First-principles data

Crystal  Symmetry  Case  experiment  Theory  Remark  Result
PtAl with 4/12 substitution of Pt atoms by Ag and 6/12 substitution of Al atoms by In  -  -  -  r2SCAN  it fails the test of stability  ΔV/V on formation from the elements -8.15 %; formation energy (E_form) -0.585 eV/atom; signed distance to the convex hull of competing phases (negative if stable) 0.15 eV/atom
ReAl12  Im-3  -  density = 3.97 g/cm³ (X-ray)  r2SCAN  -  E above hull 0.0 meV per atom; cohesive energy Ec 4.03 eV/atom; electronic DOS g(EF) 0.19 per eV per atom; unrenormalised electronic heat capacity coefficient 5.9 mJ/(mol K²); density 4.04 g/cm3; E_form (SOC) -0.131 eV/atom
GaNi2Sc  P63/mmc  -  -  r2SCAN  -  E above hull 19 meV per atom; cohesive energy Ec 4.61 eV/atom; electronic DOS g(EF) 0.71 per eV per atom; unrenormalised electronic heat capacity coefficient 6.72 mJ/(mol K²); density 6.76 g/cm3
Zn3BeS4  R3m  -  -  r2SCAN  -  vibrational entropy at 50 K 17.6 J/(mol K); vibrational entropy at 100 K 59.2 J/(mol K); vibrational entropy at 200 K 141.6 J/(mol K); vibrational entropy at 298 K 206.4 J/(mol K); vibrational entropy at 600 K 336.0 J/(mol K); vibrational entropy at 1000 K 435.2 J/(mol K)
Mo6WNb3  P21/m  -  -  r2SCAN  -  E above hull 11 meV per atom; cohesive energy Ec 6.20 eV/atom; electronic DOS g(EF) 0.43 per eV per atom; unrenormalised electronic heat capacity coefficient 10.2 mJ/(mol K²); density 10.59 g/cm3; E_form (SOC) -0.098 eV/atom
MoTl2O4  C2  -  -  r2SCAN  -  vibrational entropy at 50 K 66.5 J/(mol K); vibrational entropy at 100 K 126.7 J/(mol K); vibrational entropy at 200 K 206.5 J/(mol K); vibrational entropy at 298 K 260.4 J/(mol K); vibrational entropy at 600 K 368.9 J/(mol K); vibrational entropy at 1000 K 454.3 J/(mol K)
AgTiMg4  P4/mmm  same cell size and shape as Mg4ScAg  -  PBEsol+DMFT  -  electronic specific heat coefficient Cel/T 17.226 mJ/(mol K²)
Sc5Au2Sb  I4/mcm  -  -  r2SCAN  -  E above hull 30 meV per atom; cohesive energy Ec 4.49 eV/atom; electronic DOS g(EF) 0.89 per eV per atom; unrenormalised electronic heat capacity coefficient 16.88 mJ/(mol K²); density 7.03 g/cm3; E_form (SOC) -0.826 eV/atom
Zn5Ca6Ge  Cmmm  -  -  r2SCAN  -  E above hull 68 meV per atom; cohesive energy Ec 2.30 eV/atom; electronic DOS g(EF) 0.46 per eV per atom; unrenormalised electronic heat capacity coefficient 13.1 mJ/(mol K²); density 3.66 g/cm3
Zr3O  R-3c  -  -  r2SCAN  -  vibrational entropy at 50 K 6.8 J/(mol K); vibrational entropy at 100 K 30.0 J/(mol K); vibrational entropy at 200 K 74.8 J/(mol K); vibrational entropy at 298 K 108.0 J/(mol K); vibrational entropy at 600 K 173.6 J/(mol K); vibrational entropy at 1000 K 223.6 J/(mol K)
Al2GaInO6  C2/c  -  -  r2SCAN  -  vibrational entropy at 50 K 10 J/(mol K); vibrational entropy at 100 K 37 J/(mol K); vibrational entropy at 200 K 102 J/(mol K); vibrational entropy at 298 K 163 J/(mol K); vibrational entropy at 600 K 305 J/(mol K); vibrational entropy at 1000 K 424 J/(mol K)
AgPd4Ba2Ge3  P-4m2  -  -  r2SCAN  -  E above hull 63 meV per atom; cohesive energy Ec 4.10 eV/atom; electronic DOS g(EF) 0.50 per eV per atom; unrenormalised electronic heat capacity coefficient 11.7 mJ/(mol K²); density 7.96 g/cm3
Sc3Ni4As4  Pm  -  -  r2SCAN  -  E above hull 69 meV per atom; cohesive energy Ec 4.73 eV/atom; electronic DOS g(EF) 0.63 per eV per atom; unrenormalised electronic heat capacity coefficient 16.2 mJ/(mol K²); density 6.31 g/cm3
Rh3PtSi2  Pmc21  -  -  r2SCAN  -  E above hull 76 meV per atom; cohesive energy Ec 5.95 eV/atom; electronic DOS g(EF) 0.59 per eV per atom; unrenormalised electronic heat capacity coefficient 8.40 mJ/(mol K²); density 11.48 g/cm3; E_form (SOC) -0.719 eV/atom
HfNb3C4  Pm-3m  -  -  r²SCAN, harmonic, at constant volume  -  harmonic phonon specific heat Cph at 298 K using the r2SCAN functional 148.8 J/(mol K)
Na3As  P63/mmc  -  heat capacity = 97.769 J/(mol K) (single crystal, 298.15 K)  PET-OMAD-S (machine-learned potential)  -  lowest q = 0 optical phonon frequency ν_opt (minus sign if imaginary) 59.85 cm⁻¹; directionally averaged linear coefficient of thermal expansion (CTE) at 300 K 24.27 10⁻⁶/K; α⊥c(300 K) 41.65 10⁻⁶/K; linear expansion coefficient α∥c at 300 K -10.50 10⁻⁶/K; Grüneisen constant γ at 300 K 1.015; molar heat capacity at constant pressure and 300 K 98.24 J/(mol K)
chalcopyrite AlAgSe2  -  -  -  PBEsol  -  directionally averaged linear coefficient of thermal expansion (CTE) at 300 K 3.742 10⁻⁶/K; Grüneisen constant γ at 300 K 0.436; molar heat capacity at constant pressure and 300 K 92.68 J/(mol K); entropy at 298.15 K 151.40 J/(mol K)
AlCe  Cmcm  -  density = 5.43 g/cm³ (AlCe type, from lattice constants)  r2SCAN  -  E above hull 13 meV per atom; cohesive energy Ec 4.18 eV/atom; electronic DOS g(EF) 0.86 per eV per atom; unrenormalised electronic heat capacity coefficient 4.08 mJ/(mol K²); density 5.55 g/cm3
WCr3  Fm-3m  (110) surface, 8.2 Å film  -  PBEsol+DMFT  -  electronic specific heat coefficient Cel/T 11.024 mJ/(mol K²)
FeLaC2  P41  -  -  r2SCAN  -  E above hull 42 meV per atom; cohesive energy Ec 6.16 eV/atom; electronic DOS g(EF) 0.04 per eV per atom; unrenormalised electronic heat capacity coefficient 0.40 mJ/(mol K²); density 6.50 g/cm3
Sn2PtPdSr  I-4m2  -  -  r2SCAN  -  E above hull 64 meV per atom; cohesive energy Ec 4.37 eV/atom; electronic DOS g(EF) 0.49 per eV per atom; unrenormalised electronic heat capacity coefficient 5.85 mJ/(mol K²); density 8.71 g/cm3; E_form (SOC) -0.729 eV/atom
Ni2CoTi  I4/mmm  -  -  r2SCAN  -  E above hull 57 meV per atom; cohesive energy Ec 5.00 eV/atom; electronic DOS g(EF) 0.36 per eV per atom; unrenormalised electronic heat capacity coefficient 3.44 mJ/(mol K²); density 8.04 g/cm3
BiIn2As  I-42d  -  -  r²SCAN+rVV10  -  E above hull 20 meV per atom; cohesive energy Ec 2.91 eV/atom; electronic DOS g(EF) 0.004 per eV per atom; unrenormalised electronic heat capacity coefficient 0.04 mJ/(mol K²); density 6.54 g/cm3; E_form (SOC) -0.172 eV/atom
Pd8Zr2Si  Immm  -  -  r2SCAN  -  E above hull 89 meV per atom; cohesive energy Ec 5.16 eV/atom; electronic DOS g(EF) 0.32 per eV per atom; unrenormalised electronic heat capacity coefficient 8.4 mJ/(mol K²); density 10.02 g/cm3
Co7Cr  P4/mmm  (001) plane strained biaxially by -1.5%  -  PBEsol+DMFT  -  electronic specific heat coefficient Cel/T 71.152 mJ/(mol K²)
NiCo3Pt  R3m  uniaxial strain ε = -1.5% along [010]  -  PBEsol+DMFT  -  electronic specific heat coefficient Cel/T 69.50 mJ/(mol K²)
GaZn2Cr  P4/mmm  -  -  r2SCAN  -  E above hull 37 meV per atom; cohesive energy Ec 2.38 eV/atom; electronic DOS g(EF) 0.28 per eV per atom; unrenormalised electronic heat capacity coefficient 2.60 mJ/(mol K²); density 7.32 g/cm3
AgNiTi2  P4/mmm  -  -  PBEsol+DMFT  -  electronic specific heat coefficient Cel/T 14.100 mJ/(mol K²)
Fe2VB4  Immm  -  -  r2SCAN  -  E above hull 3 meV per atom; cohesive energy Ec 6.02 eV/atom; electronic DOS g(EF) 0.38 per eV per atom; unrenormalised electronic heat capacity coefficient 6.23 mJ/(mol K²); density 6.13 g/cm3
AlNbTiN  P-6m2  -  -  r2SCAN  -  E above hull 105 meV per atom; cohesive energy Ec 5.94 eV/atom; electronic DOS g(EF) 0.42 per eV per atom; unrenormalised electronic heat capacity coefficient 3.96 mJ/(mol K²); density 5.56 g/cm3
Zn9AgRu2  P4/mmm  -  -  r2SCAN  -  E above hull 41 meV per atom; cohesive energy Ec 2.50 eV/atom; electronic DOS g(EF) 0.32 per eV per atom; unrenormalised electronic heat capacity coefficient 9.1 mJ/(mol K²); density 8.96 g/cm3
Nb2NiSe6  C2/m  -  -  PBEsol+DMFT  -  electronic specific heat coefficient Cel/T 6.039 mJ/(mol K²)